We ran r2SCAN meta-GGA on lacunar spinel Mo4GaSe8 and found that its volume of the unit cell is 1077 Å³ and its number of formula units Z is 4.
We ran PET-OMat-S (machine-learned potential) on Ta2IrAl5 (space group C2/m) and found that its volume of the unit cell is 257.5 Å³ and its number of formula units Z is 2.
We ran PET-MAD-S 1.6 (machine-learned potential) on orthorhombic PtPdGeSi (space group Pmn2_1) and found that its volume of the unit cell is 125.1 Å³ and its number of atoms in the cell is 8.
When copper is calculated with GGA-PBE, the volume of the unit cell is 47.41 Å³ and the number of atoms in the cell is 4.
When HfSn3O8 (space group C222) is calculated with r2SCAN meta-GGA, the volume of the unit cell is 330.0 Å³, the number of atoms in the cell is 24 and the volume per atom is 13.75 Å³.
We ran optB86b-vdW on BaNi2Ga2 (space group C2/m) and found that its volume of the unit cell (10 atoms) is 200.8 Å³.
We ran r2SCAN+rVV10 on GaAlO3 (space group Pna21) and found that its volume of the unit cell (Z = 8) is 382.0 Å³.
When luzonite AlGa3As4 (space group P-43m) is calculated with GGA-PBEsol, the volume of the unit cell is 184.1 Å³ and the number of formula units Z is 1.